DFT results

With r²SCAN with HSE06 band edges, we obtain for O vacancy in high-temperature clinoenstatite (MgSiO3) in C2/c (site 8f at 0.12 0.25 0.16) (remark: further charges may be stable) a ZPL (e⁻ capture at q = +1) of 3.63 eV, a relaxation energy E<sub>rel</sub> (electron capture, initial charge +1) of 1.54 eV, a mean energy of the phonons coupled to electron capture by a center of charge +1 of 75 meV, a lower-bound Huang-Rhys factor for capture of an electron by the defect with charge +1 of 20.5, a classical activation energy for non-radiative electron capture by a centre of charge +1 of 0.71 eV and a PL peak position for radiative electron capture by the +1 charge state of 2.09 eV.